First-principles data

Within PET-OMAD-S (machine-learned potential), AlGaP2 (space group P-4m2, #115) is found to have a lowest zone-center optical phonon frequency (negative if imaginary) of 112.8 cm^-1, an average linear thermal expansion coefficient at room temperature of 3.628 ×10⁻⁶ K⁻¹, a Grüneisen constant γ at room temperature of 0.502, an isobaric heat capacity at room temperature of 85.52 J/(mol K) and a 298.15 K entropy of 97.72 J/(mol K).

Within DFT-PBEsol, AlBP2 (space group P-4m2, #115) is found to have a lowest zone-center optical phonon frequency (negative if imaginary) of 178.6 cm^-1, an average linear thermal expansion coefficient at room temperature of 3.347 ×10⁻⁶ K⁻¹, a linear thermal expansion coefficient perpendicular to the c axis at room temperature of 3.366 ×10⁻⁶ K⁻¹, a linear thermal expansivity along c at room temperature of 3.308 ×10⁻⁶ K⁻¹, a Grüneisen constant γ at room temperature of 0.586 and an isobaric heat capacity at room temperature of 74.40 J/(mol K).

CaAl2Si2-type As2BaCd2 was studied in PET-OMAD-S (machine-learned potential), where its lowest zone-center optical phonon frequency (negative if imaginary) equals 56.09 cm^-1, its average linear thermal expansion coefficient at room temperature equals 18.03 ×10⁻⁶ K⁻¹, its linear thermal expansion coefficient perpendicular to the c axis at room temperature equals 13.39 ×10⁻⁶ K⁻¹, its linear thermal expansivity along c at room temperature equals 27.31 ×10⁻⁶ K⁻¹, its Grüneisen constant γ at room temperature equals 1.687 and its isobaric heat capacity at room temperature equals 124.80 J/(mol K).

Experimentally, SiC (P63mc) has a linear thermal expansion coefficient of 4.7 10⁻⁶/K (6H), a linear thermal expansion coefficient of 4.2 10⁻⁶/K (6H, in the basal plane, 273 to 696 K), a linear thermal expansion coefficient of 4.7 10⁻⁶/K (6H, along c) and a heat capacity of 26.8 J/(mol K) (6H, 300 K). Experimentally, SiC (phase not stated) has a Grüneisen parameter of 0.76 (high-temperature value, thermal expansion). Within PET-OMAD-S (machine-learned potential), 6H-silicon carbide (SiC) (space group P6_3mc, #186) is found to have a lowest zone-center optical phonon frequency (negative if imaginary) of 137.1 cm^-1, an average linear thermal expansion coefficient at room temperature of 2.349 ×10⁻⁶ K⁻¹, a linear thermal expansion coefficient perpendicular to the c axis at room temperature of 2.211 ×10⁻⁶ K⁻¹, a linear thermal expansivity along c at room temperature of 2.623 ×10⁻⁶ K⁻¹, a Grüneisen constant γ at room temperature of 0.683 and an isobaric heat capacity at room temperature of 27.42 J/(mol K).

Within DFT-PBEsol, BaSn (space group Cmcm, #63) is found to have a lowest zone-center optical phonon frequency (negative if imaginary) of 58.03 cm^-1, an average linear thermal expansion coefficient at room temperature of 14.18 ×10⁻⁶ K⁻¹, a Grüneisen constant γ at room temperature of 1.234, an isobaric heat capacity at room temperature of 50.54 J/(mol K) and a 298.15 K entropy of 100.26 J/(mol K).

Within PET-OMAD-S (machine-learned potential), In2LiRh (space group Fm-3m, #225) is found to have a lowest zone-center optical phonon frequency (negative if imaginary) of 138.9 cm^-1, an average linear thermal expansion coefficient at room temperature of 15.09 ×10⁻⁶ K⁻¹, a Grüneisen constant γ at room temperature of 1.901, an isobaric heat capacity at room temperature of 95.28 J/(mol K) and a 298.15 K entropy of 140.16 J/(mol K).

In experiments on SiO2 (low cristobalite, P41212) at ambient pressure, the heat capacity is 45 J/(mol K) (298 K). In experiments on SiO2 (α cristobalite, P41212) at ambient pressure, the standard entropy is 10.2 cal/(mol K) (298 K). In experiments on SiO2 (α-cristobalite, P41212) at ambient pressure, the linear thermal expansion coefficient is 12.5 10⁻⁶/K (293 to 373 K). In experiments on SiO2 (α-quartz, P3121) at ambient pressure, the Grüneisen parameter is 0.69 (single crystal, 298 K). Within DFT-PBEsol, low cristobalite (silica) (SiO2) (pressure: 6 GPa) is found to have a lowest zone-center optical phonon frequency (negative if imaginary) of 89.83 cm^-1, an average linear thermal expansion coefficient at room temperature of 9.572 ×10⁻⁶ K⁻¹, a Grüneisen constant γ at room temperature of 0.596, an isobaric heat capacity at room temperature of 44.13 J/(mol K) and a 298.15 K entropy of 40.77 J/(mol K).

In the lab, Rb2S (Fm-3m) shows a standard entropy of 134 J/(mol K) (cubic, 298 K). Within DFT-PBEsol, cubic rubidium sulfide (Rb2S) is found to have a lowest zone-center optical phonon frequency (negative if imaginary) of 82.32 cm^-1, an average linear thermal expansion coefficient at room temperature of 28.01 ×10⁻⁶ K⁻¹, a Grüneisen constant γ at room temperature of 1.386, an isobaric heat capacity at room temperature of 75.78 J/(mol K) and a 298.15 K entropy of 141.39 J/(mol K).

When BN (P63mc) is measured, the linear thermal expansion coefficient is 2.7 10⁻⁶/K (wurtzite, 296 K), the linear thermal expansion coefficient is 2.3 10⁻⁶/K (wurtzite, in the basal plane, 300 K), the linear thermal expansion coefficient is 2.6 10⁻⁶/K (wurtzite, along c, 300 K) and the heat capacity is 16.63 J/(mol K) (wurtzite, 298 K). Within DFT-PBEsol, w-boron nitride (BN) (space group P6_3mc, #186) is found to have a lowest zone-center optical phonon frequency (negative if imaginary) of 468.1 cm^-1, an average linear thermal expansion coefficient at room temperature of 1.642 ×10⁻⁶ K⁻¹, a linear thermal expansion coefficient perpendicular to the c axis at room temperature of 1.627 ×10⁻⁶ K⁻¹, a linear thermal expansivity along c at room temperature of 1.672 ×10⁻⁶ K⁻¹, a Grüneisen constant γ at room temperature of 0.828 and an isobaric heat capacity at room temperature of 16.348 J/(mol K).

Within PET-OMAD-S (machine-learned potential), fluorite-type lutetium dihydride (LuH2) is found to have a lowest zone-center optical phonon frequency (negative if imaginary) of 995.5 cm^-1, an average linear thermal expansion coefficient at room temperature of -0.115 ×10⁻⁶ K⁻¹, a Grüneisen constant γ at room temperature of -0.023, an isobaric heat capacity at room temperature of 30.72 J/(mol K) and a 298.15 K entropy of 40.02 J/(mol K).

Measurements on LiAl (Fd-3m) find a standard entropy of 46.9 J/(mol K) (298 K). Within PET-OMAD-S (machine-learned potential), NaTl-type lithium aluminide (LiAl) is found to have a lowest zone-center optical phonon frequency (negative if imaginary) of 270.4 cm^-1, an average linear thermal expansion coefficient at room temperature of 22.25 ×10⁻⁶ K⁻¹, a Grüneisen constant γ at room temperature of 1.367, an isobaric heat capacity at room temperature of 44.74 J/(mol K) and a 298.15 K entropy of 46.28 J/(mol K).

Within PET-OMAD-S (machine-learned potential), AlN4Sc3 (space group I4/mmm, #139) is found to have a lowest zone-center optical phonon frequency (negative if imaginary) of 103.2 cm^-1, an average linear thermal expansion coefficient at room temperature of 12.23 ×10⁻⁶ K⁻¹, a linear thermal expansion coefficient perpendicular to the c axis at room temperature of 15.21 ×10⁻⁶ K⁻¹, a linear thermal expansivity along c at room temperature of 6.268 ×10⁻⁶ K⁻¹, a Grüneisen constant γ at room temperature of 2.670 and an isobaric heat capacity at room temperature of 153.60 J/(mol K).